First-principles data

Formula	Symmetry	Functional	Result
Pd$_{2}$Fe$_{7}$	P$\bar{3}$1m, trigonal	PET-OMat-S (machine-learned potential)	cell volume V 115.5 Å³; number of atoms in the cell 9
Ga$_{2}$Se$_{2}$S	Cm, monoclinic	MACE-MPA-0+D3(BJ) (machine-learned potential)	cell volume V (Z = 4) 444.4 Å³
HgZnS$_{2}$	R3m, rhombohedral	HSE06	cell volume V (hexagonal axes) 274.1 Å³; number of formula units Z 3
SbSBr	Pnma, orthorhombic	LDA	cell volume V 296.3 Å³; number of atoms in the cell 12
HYO$_{2}$	Pmn2$_{1}$, orthorhombic	MACE-MPA-0 (machine-learned potential)	cell volume V (8 atoms) 94.80 Å³
In$_{3}$GaSe$_{2}$S$_{4}$	P1, triclinic	PBE	cell volume V 231.2 Å³; number of formula units Z 1
W$_{5}$Co	Cmmm, orthorhombic	r2SCAN	cell volume V (Z = 2) 182.8 Å³; volume per atom 15.23 Å³
SnZnSeTe	R3m, rhombohedral	PET-OMAD-S (machine-learned potential)	cell volume V (hexagonal axes, Z = 3) 291.4 Å³